Simulation summary

r²SCAN+U+rVV10 run on V2WO7 [P21] finished: unit cell volume = 848.8 Å³, number of atoms in the cell = 80
HSE06 run on ZnMgTi2Lu4N2 [I4/mmm, No. 139] finished: volume of the unit cell = 366.4 Å³, number of formula units Z = 2
LDA run on chalcopyrite InCuS2 [I-42d, No. 122] finished: cell volume V = 321.4 Å³, number of atoms in the cell = 16
SevenNet-0 (machine-learned potential) run on Zn5SeTe4 [I-4, No. 82] finished: unit cell volume = 566.8 Å³, number of formula units Z = 2
optB88-vdW run on ZnPdZr4 [P4/mmm, No. 123] finished: cell volume (Z = 1) = 120.8 Å³
HSE06 run on kesterite-type ZnAg2GeS4 finished: cell volume (16 atoms) = 348.7 Å³
r²SCAN+rVV10 run on Th5CdSe4 [R-3m, No. 166] finished: unit cell volume (hexagonal axes, 30 atoms) = 813.6 Å³
r2SCAN run on RuFe3Cd4 [P4/mmm] finished: unit-cell volume (Z = 1) = 132.4 Å³
r2SCAN run on SrIrO4 [C2/c] finished: unit cell volume = 361.2 Å³, number of atoms in the cell = 24
PBEsol run on Tl5Mg2CaLi2 [P4/mmm, No. 123] finished: volume of the unit cell (10 atoms) = 230.8 Å³
r2SCAN run on AlFe [P4/mmm, No. 123] finished: cell volume V = 25.26 Å³, number of atoms in the cell = 2
PBEsol run on Au2KRbSeS [Amm2, No. 38] finished: unit-cell volume = 354.0 Å³, number of formula units Z = 2, volume per atom = 29.50 Å³
r2SCAN run on CaMg4O5 [I4/m] finished: volume of the conventional unit cell = 205.6 Å³, number of formula units Z = 2
r2SCAN run on HgMg4S5 [Cmc21, No. 36] finished: volume of the conventional unit cell = 932.0 Å³, number of formula units Z = 4
r2SCAN run on SnC2N4 [Pn-3m, No. 224] finished: cell volume V = 388.0 Å³, number of atoms in the cell = 14
r2SCAN run on Mg23Ce6P [Fm-3m, No. 225] finished: conventional cell volume (Z = 4) = 3074 Å³, volume per atom = 25.62 Å³
r²SCAN+rVV10 run on ThTl2I2Br4 [C2/m, No. 12] finished: unit-cell volume = 684.4 Å³, number of formula units Z = 2
r2SCAN run on Au [Im-3m, No. 229] finished: cell volume (2 atoms) = 35.15 Å³
r2SCAN run on LiAsSe2 [C2/m, No. 12] finished: unit cell volume (16 atoms) = 360.7 Å³
HSE06 run on Mg4GeSi [R-3m, No. 166] finished: cell volume (hexagonal axes) = 385.6 Å³, number of atoms in the cell = 18
AM05 run on TaBiS4 [Cmmm, No. 65] finished: unit-cell volume (12 atoms) = 293.1 Å³, volume per atom = 24.42 Å³
r2SCAN run on Bi3Sc5 [Pnma, No. 62] finished: unit cell volume = 790.4 Å³, number of formula units Z = 4
HSE06 run on Ge finished: volume of the conventional unit cell = 183.4 Å³, number of atoms in the cell = 8
r2SCAN run on Sn3AgLa2 [P3m1, No. 156] finished: unit cell volume = 172.9 Å³, number of atoms in the cell = 6, volume per atom = 28.81 Å³
r²SCAN+U run on LaNiB3O7 [Cmme] finished: unit cell volume (48 atoms) = 438.2 Å³, volume per atom = 9.130 Å³
r2SCAN run on V8GeSi9As6 [Cm, No. 8] finished: cell volume = 679.7 Å³, number of formula units Z = 2
LDA run on CoFePtNi [Pmmm] finished: conventional cell volume = 46.23 Å³, number of atoms in the cell = 4, volume per atom = 11.56 Å³
TM run on TaPt2 [Immm] finished: volume of the conventional unit cell = 93.70 Å³, number of atoms in the cell = 6, volume per atom = 15.62 Å³
r²SCAN+D3(BJ) run on LuCl3 [P63/m] finished: unit cell volume = 193.3 Å³, number of atoms in the cell = 8
PBEsol run on GeC [P-6m2] finished: volume of the unit cell = 21.95 Å³, number of atoms in the cell = 2, volume per atom = 10.97 Å³
MACE-MPA-0 (machine-learned potential) run on LuYLa2O6 [P3m1, No. 156] finished: unit cell volume = 148.8 Å³, number of formula units Z = 1
r2SCAN run on WSc6O12 [R-3, No. 148] finished: unit-cell volume (hexagonal axes, Z = 3) = 651.3 Å³